amorphous Fe71P17Nb12 by r²SCAN (remark: a learned potential made the glass) => harmonic specific heat at 500 K 0.427 J/(g K), harmonic specific heat at 600 K 0.432 J/(g K)
Zr2Zn7 (R-3m, no. 166) by r²SCAN => Zr 4d PDOS at EF (states/eV/Zr atom) 1.51, Zn 3d PDOS at EF (states/eV/Zn atom) 0.013
SrY2GeN4 (Cmcm, no. 63) by r2SCAN + spin-orbit coupling => intrinsic a-axis thermopower at 900 K -456 uV/K, thermopower S (undoped, b direction, 900 K) -656 uV/K, thermopower S (undoped, c direction, 900 K) -512 uV/K
CaMn(PO4)2 (P-3, no. 147) by r2SCAN + spin-orbit coupling => spin magnetization 0.26 T
CsAsTeO6 (P312, no. 149) by r²SCAN => NN As–O separation 1.85 Å, NN Te–O separation 1.94 Å, NN Cs–O separation 3.06 Å
Hf2Si2N2O5 glass, H interstitial defect (H_i) by HSE (remark: this method failed its lab check in oxides; a learned potential made the glass; the carrier often lies away from the defect) => std. dev. of the +1/0 charge transition level (above VBM, over sites) 0.28 eV, std. dev. of the 0/-1 charge transition level (above VBM, over sites) 0.34 eV
HfTi4S10 (C2/m, no. 12), biaxial ε∥ = +0.8%, (001) plane by rVV10 => frequency of the lowest Γ-point optical mode (negative values denote imaginary frequencies) -87.57 cm-1
AuGa (Pnma) by r²SCAN => formation energy from the elements -0.22 eV/atom
DyCu4Au (F-43m, no. 216) by r²SCAN => formation energy from the elements -0.37 eV/atom
Mg2NiAu (P4/mmm, no. 123) by r²SCAN => real relative permittivity (n² − k²) at 633 nm -3.9, absorptive part ε2 of the complex permittivity for 633 nm light 17
trigonal Y2O2S by r²SCAN => volumetric mass density 4.88 g cm⁻³, E_compound − E_competing phases -103 meV/atom, cohesive energy 6.88 eV/atom; vs experiment: density = 4.86 g/cm³
Rb5Hg3F12 (P-62m, no. 189) by r²SCAN => saturation magnetization 0.030 T, spin polarisation P(EF) -100 %
TiVCr (Imma, no. 74) by r²SCAN => EFG tensor eigenvalue Vzz for Ti -0.18 ×10²¹ V/m², (Vxx − Vyy)/Vzz at the Ti site 0.38, abs(CQ) for Ti 1.05 MHz, maximum titanium nuclear quadrupole resonance (NQR) frequency 0.221 MHz, EFG tensor eigenvalue Vzz for V -0.92 ×10²¹ V/m², (Vxx − Vyy)/Vzz at the V site 0.66
Ti2Co2Zn (P4/mbm, no. 127) by r²SCAN => shear elastic modulus 56.3 GPa, Young's modulus 149 GPa, Poisson's ratio (μ) 0.33, volumetric mass density 6.88 g cm⁻³, bulk modulus −V(∂P/∂V) 142 GPa, AU 0.12
Sc4Zr2Sn3C3 (C2/c) by r²SCAN => per-atom electron population of the occupied Sc(3d) states 1.8, per-atom electron population of the occupied Zr(4d) states 2.9, per-atom electron population of the occupied Sn(5s) states 1.5, EF-referenced center of mass of the occupied Sn 5s partial DOS -7.16 eV, per-atom electron population of the occupied Sn(5p) states 2.9, EF-referenced center of mass of the occupied Sn 5p partial DOS -2.48 eV
Fe3Al2Si3(10-2) surface (P-1, no. 2), spin polarization neglected by r²SCAN => γ_surf 2.10 J/m^2
La5Ag3 (P6_3/mcm, no. 193) by r²SCAN => density of states at the Fermi level 1.15 per eV per atom
Bi2O(SO4)2(010) surface (P-1, no. 2), terminated by O over half a layer of O, half a layer of O and Bi by r²SCAN => γ_surf 0.54 J/m^2
MgPbSSe(11-20) surface (P-6m2, no. 187), 5.9 Å thick by HSE06@PBE => CBM depth below vacuum 4.12 eV
TlPdPuS3 (Cmcm, no. 63) by r²SCAN => formation energy from the elements -1.12 eV/atom
Ga(SO4)F (C2/c, no. 15), evaluated at temperature T = 600 K by r²SCAN => median mean free path of heat carriers 6.9 nm, median velocity of the phonons responsible for heat conduction 3.2 km/s, median relaxation time τ of the heat carriers 2.0 ps
CsCrCl3 (C2/c, no. 15) by r2SCAN+U+rVV10 => abs(CQ) for Cr 25.0 MHz, maximum chromium nuclear quadrupole resonance (NQR) frequency 12.8 MHz
MgNi3B2 (P6_422, no. 181) by r²SCAN => resistivity ρ at 300 K 33.0 micro-ohm cm
C30H22Cl6N6Pd (P-1, no. 2) by HSE => theoretical band gap Eg 2.42 eV